Simulation summary

1. monoclinic Ag2CO3: r²SCAN electron occupation of the 4d subshell per silver atom 9.8, normalized first moment of the occupied Ag 4d projected density of states about the VBM -2.96 eV, electron occupation of the 2p subshell per carbon atom 1.4, normalized first moment of the occupied C 2p projected density of states about the VBM -7.56 eV, electron occupation of the 2p subshell per oxygen atom 4.8, normalized first moment of the occupied O 2p projected density of states about the VBM -4.88 eV
2. RbLiSnO2 in C2/m: r2SCAN+rVV10 electron occupation of the 4p subshell per rubidium atom 5.9, normalized first moment of the occupied Rb 4p projected density of states about the VBM -10.65 eV, electron occupation of the 5s subshell per tin atom 1.4, normalized first moment of the occupied Sn 5s projected density of states about the VBM -4.50 eV, electron occupation of the 5p subshell per tin atom 1.4, normalized first moment of the occupied Sn 5p projected density of states about the VBM -2.29 eV
3. Y2NiZn2 in C2/m: r²SCAN electron occupation of the 4d subshell per yttrium atom 2.4, band center ε_4d − EF of occupied Y states -1.90 eV, electron occupation of the 3d subshell per nickel atom 8.9, band center ε_3d − EF of occupied Ni states -1.97 eV, electron occupation of the 3d subshell per zinc atom 9.9, band center ε_3d − EF of occupied Zn states -7.32 eV
4. EuAg4In8 in I4/mmm: r²SCAN electron occupation of the 5s subshell per indium atom 1.2, band center ε_5s − EF of occupied In states -5.57 eV, electron occupation of the 5p subshell per indium atom 2.1, band center ε_5p − EF of occupied In states -3.56 eV
5. Sr2PdCuAl4 in Amm2: r²SCAN electron occupation of the 4d subshell per palladium atom 9.4, band center ε_4d − EF of occupied Pd states -3.95 eV, electron occupation of the 3d subshell per copper atom 9.7, band center ε_3d − EF of occupied Cu states -3.71 eV, electron occupation of the 3p subshell per aluminum atom 2.6, band center ε_3p − EF of occupied Al states -2.60 eV
6. AuCN in P6mm: r2SCAN+rVV10 electron occupation of the 5d subshell per gold atom 9.4, normalized first moment of the occupied Au 5d projected density of states about the VBM -3.16 eV, electron occupation of the 2p subshell per carbon atom 2.5, normalized first moment of the occupied C 2p projected density of states about the VBM -4.62 eV, electron occupation of the 2p subshell per nitrogen atom 3.8, normalized first moment of the occupied N 2p projected density of states about the VBM -4.77 eV
7. Y2Ru2Zn2C in C2/m: r²SCAN electron occupation of the 4d subshell per yttrium atom 2.2, band center ε_4d − EF of occupied Y states -2.34 eV, electron occupation of the 4d subshell per ruthenium atom 7.4, band center ε_4d − EF of occupied Ru states -2.75 eV, electron occupation of the 3d subshell per zinc atom 9.9, band center ε_3d − EF of occupied Zn states -7.28 eV
8. CaAu8Ga4 in I4/mmm: r²SCAN electron occupation of the 5d subshell per gold atom 9.7, band center ε_5d − EF of occupied Au states -4.89 eV, electron occupation of the 4s subshell per gallium atom 1.2, band center ε_4s − EF of occupied Ga states -7.38 eV, electron occupation of the 4p subshell per gallium atom 2.6, band center ε_4p − EF of occupied Ga states -4.38 eV